Calculated properties

Zr₄N₄SO (Cm) | DFT (PBE) | unit cell volume 343.0 Å³ | number of formula units Z 2
cesium silver copper bromide Cs₂AgCuBr₆ (I4/mmm) | HSEsol | unit cell volume (20 atoms) 621.4 Å³
La3MoAs5 (P4212) | r2SCAN+rVV10 | unit cell volume 467.3 Å³ | number of atoms in the cell 18
intermetallic Ca₃Cu₂Ga₄ (C2/m) | DFT (r2SCAN) | unit cell volume 374.6 Å³ | number of formula units Z 2
intermetallic ZnAuAg₃ (Cm) | MACE-MPA-0 (machine-learned potential) | unit cell volume (Z = 2) 173.3 Å³ | volume per atom 17.33 Å³
intermetallic HfNiAu (Pnma) | DFT (r2SCAN) | unit cell volume (Z = 4) 194.6 Å³
beryllium boride BeB₂ (Cmcm) | DFT (r2SCAN) | unit cell volume 92.16 Å³ | number of atoms in the cell 12 | volume per atom 7.680 Å³
calcium terbium iron oxide CaTb₂FeO₅ (I4/mcm) | PBE+U | unit cell volume 480.6 Å³ | number of formula units Z 4 | volume per atom 13.35 Å³
intermetallic RhPt (P4/mmm) | DFT (r2SCAN) | unit cell volume (Z = 1) 28.98 Å³ | volume per atom 14.49 Å³
magnesium zirconium nitride MgZr₃N₄ (Pm3̄m) | DFT (PBEsol) | unit cell volume 91.84 Å³ | number of formula units Z 1
rhombohedral perovskite KNbO₃ | DFT (PBEsol) | unit cell volume (hexagonal axes) 192.5 Å³ | number of formula units Z 3 | volume per atom 12.83 Å³
hafnium tantalum boride HfTaB₄ (P6/mmm) | DFT (r2SCAN) | unit cell volume 56.76 Å³ | number of atoms in the cell 6
iron aluminum silicide Fe₂AlSi (P4/mmm) | DFT (r2SCAN) | unit cell volume 43.05 Å³ | number of atoms in the cell 4
yttrium zirconium oxide Y₆ZrO₁₂ (R3̄) | r2SCAN+rVV10 | unit cell volume (hexagonal axes) 780.3 Å³ | number of formula units Z 3
GdFeNi4 (P6/mmm) | DFT (r2SCAN) | unit cell volume 247.7 Å³ | number of atoms in the cell 18
NaIOF₂ (Cmc2₁) | DFT (r2SCAN) | unit cell volume 358.8 Å³ | number of formula units Z 4